We ran DFT-PBEsol on CsBe4As2P [C2/m] (remark: doubtful: it relaxed to a cell whose proportions differ from the given one's by over 8%) and found that its computed VBM–CBM gap is 0.00 eV.
When GeBr₃Cl [Pmn2₁, #31] is calculated with r²SCAN+rVV10 shifted to the HSE06 gap, the refractive index along the a axis at 589 nm is 1.87, the refractive index n along [010] at λ = 589 nm is 1.83 and the refractive index for 589 nm light polarised parallel to the c-axis is 1.88.
We ran r²SCAN with HSE06 band edges on a Cl_O center in MoDyO₄Cl [C2/m, #12] (site 8j at 0.2 0.31 0.15, in the growth that favours it most) and found that its formation energy ΔEf with the Fermi level at the center of the bandgap is 1.03 eV.
We ran DFT (r2SCAN) on PaY₃Li₃S₈ [R3̄m, #166] and found that its electron band mass is 0.74 m0.